Simulation summary

VH2/GaAs(110) contact by r²SCAN -> specific interfacial energy 1.07 J/m^2
NiSi2/AlN(10-10) contact by r²SCAN -> specific interfacial energy 1.96 J/m^2
Zr3Ir/AlGaAs2(001) contact by r²SCAN -> specific interfacial energy -0.32 J/m^2
Ag/Co interface by r²SCAN -> γ_int 1.13 J/m^2, separation work per unit interface area 2.19 J/m^2
ErSi on InAlP2(110) by r²SCAN -> specific interfacial energy -0.41 J/m^2
TaNi2Ga/AlGaN2(0001) contact by r²SCAN -> specific interfacial energy 1.61 J/m^2
ScSi/InP(100) contact by r²SCAN -> specific interfacial energy -1.20 J/m^2
YRh2/CdTe(001) contact by r²SCAN -> specific interfacial energy 0.26 J/m^2